DFT results

| compound | symmetry | case | method | remark | result |
|---|---|---|---|---|---|
| RhAgNa₂O₄ | P2/m, No. 10 | - | HSE | - | calculated band gap 0.00 eV |
| HgNa₂SiS₄ | I-42m, No. 121 | -4.5% [110] uniaxial strain | HSE | - | lattice constant a 5.421 angstrom; cell length c 12.97 angstrom; volumetric mass density 3.515 g/cm3; mean distance to the closest neighbouring atom 2.324 angstrom; shortest Na–neighbor distance in the first coordination shell 2.714 angstrom; longest center-to-vertex distance in the Na coordination polyhedron 2.714 angstrom |
| Cd₃Tl₂Cl₈ | C2/m, No. 12 | - | HSE | - | calculated smallest direct gap 4.65 eV; bandgap calculated with spin–orbit coupling (SOC) 4.40 eV; calculated minimum direct band gap with spin-orbit coupling 4.52 eV |
| Y₃MgN | Pm-3m, No. 221 | under biaxial strain of -3% in the (001) plane | GGA-PBEsol | without LO-TO splitting | highest-frequency Γ mode without LO–TO splitting 416 cm⁻¹ |
| RbCaCuCl4 | P21/m | - | r2SCAN+rVV10 shifted to the HSE06 gap | - | threshold energy for direct absorption of 1 per micrometer 4.86 eV; calculated absorption onset relative to the band gap 0.42 eV; threshold energy for direct absorption of 10 per micrometer 5.82 eV; coefficient of direct absorption for 589 nm light 0.00 per μm; photovoltaic efficiency limit of a 0.5 μm film from direct optical transitions 0.0 % |
| ordered GaSb₀.₅P₀.₅ | I-42d, No. 122 | - | r²SCAN | - | static dielectric constant κ 14.0 |
| CdZn6Te7 | R3m | - | MACE-MPA-0 (machine-learned potential) | - | c44 15.81 GPa; Poisson's ratio (Voigt–Reuss–Hill average) 0.314; longitudinal acoustic velocity (polycrystalline average) 3.566 km s⁻¹; vt (polycrystal) 1.856 km s⁻¹; Debye temperature (elastic) 197.2 K |
| CuBrCl4 | C2/c | - | r2SCAN+rVV10 | - | hole effective mass at 9 degrees from the crystallographic a direction 1.7 m_0; effective mass of holes at 9° to the ab-plane normal 16 m_0; b-axis hole mass mh,b 17 m_0 |
| Pb₂NbO₈Se₂Cl | P2₁, No. 4 | - | r²SCAN | - | most intense Raman peak 723 cm⁻¹; percent area of the most intense Raman band 11; scattering efficiency of the strongest Raman line 190 ×10⁻⁹ per cm per sr; spectrally integrated Raman efficiency (all bands) 1800 ×10⁻⁹ per cm per sr; orientationally averaged clamped-ion permittivity 4.23 |
| SnZnBaS₄ | Fdd2, No. 43 | - | HSE | - | ε_inf 4.73; refraction index 2.18; double refraction 0.195; reflectance R (hν < Eg) 0.137; electronic polarisability 24.6 Å³ per formula unit |
| PdZrMg | P-62m, No. 189 | - | r²SCAN | - | imaginary dielectric function ε2 (interband only) at 3 eV 11; imaginary dielectric function ε2 (interband only) at 5 eV 7.3 |
| Be₃B₈O₆N₆ | Pmm2, No. 25 | - | r²SCAN | - | volumetric mass density 2.53 g/cm3; E_hull (compound itself excluded from the hull) 81 meV per atom; atomisation energy per atom 6.62 eV/atom |